[DFT-r2SCAN] wurtzite-kesterite CZSiS, evaluated at temperature T = 600 K: lattice thermal conductivity (k_L) = 2.8 W/(m K), κ_L (isotopically pure) = 2.8 W/(m K), lattice thermal conductivity at a grain size of 100 nm = 1.6 W/(m K), thermal diffusivity of the lattice = 1.2 mm²/s, constant-volume volumetric heat capacity ρc_v = 2.23 MJ/(m³ K), anharmonic linewidth/frequency (heat-capacity-weighted, %) = 5.9
[HSE06+D3] GeF4 (germanium(IV) fluoride) in No. 15: calculated VBM–CBM gap = 8.30 eV
[DFT-r2SCAN] InBi (indium monobismuthide) in No. 129: electrical resistivity along the a axis at 300 K = 41 μΩ·cm, resistivity parallel to c at 300 K = 75 μΩ·cm; vs measured: resistivity = 100 μΩ cm
[r2SCAN+rVV10] RbKAu2Te2 in No. 164: average Bader charge of Rb = 0.79 e, average Bader charge of K = 0.80 e, average Bader charge of Au = -0.43 e, average Bader charge of Te = -0.36 e
[r2SCAN+rVV10] Ce5Sn3 in No. 140: net magnetic moment μ = 1.09 Bohr magnetons per atom
[DFT-r2SCAN] Cu2CdSiSeS3 in No. 8, evaluated at temperature T = 600 K: lattice thermal conductivity (k_L) = 1.8 W/(m K), κ_L (isotopically pure) = 1.8 W/(m K), lattice thermal conductivity at a grain size of 100 nm = 1.1 W/(m K), thermal diffusivity of the lattice = 0.89 mm²/s, constant-volume volumetric heat capacity ρc_v = 2.03 MJ/(m³ K), anharmonic linewidth/frequency (heat-capacity-weighted, %) = 7.7
[DFT-r2SCAN] NaSmGeO4 in Pnma: bulk/shear modulus ratio = 2.13, longitudinal speed of sound = 5.36 km s⁻¹, S-wave velocity V_S = 2.88 km s⁻¹, mean sound speed = 3.22 km s⁻¹, Debye temperature T_D = 393 K, minimum phonon thermal conductivity = 1.0 W/(m K)
[DFT-r2SCAN] Hf4C2Se in No. 166: minimum hafnium–carbon bond distance d_min = 2.25 Å, minimum hafnium–selenium bond distance d_min = 2.78 Å
[DFT-r2SCAN] MgRhIr2 in No. 74: number of electrons in occupied 4d states per Rh atom = 8.4, centroid of the occupied Rh 4d PDOS (E_F = 0) = -2.70 eV, number of electrons in occupied 5d states per Ir atom = 8.0, centroid of the occupied Ir 5d PDOS (E_F = 0) = -3.10 eV
[rev-vdW-DF2] Au6In3Sb2 in P21/c (remark: doubtful: it includes the strain energy of another functional's geometry): heat of formation = -0.02 eV per atom
[DFT-r2SCAN] Ti3S in No. 63: heat of formation = -0.92 eV per atom
[HSE06 + spin-orbit coupling] hexagonal-diamond germanium, n-type conduction: maximum PF/τ at 300 K = 23 ×10¹⁰ W/(m K² s), maximum PF/τ at 600 K = 75 ×10¹⁰ W/(m K² s), maximum PF/τ at 900 K = 150 ×10¹⁰ W/(m K² s)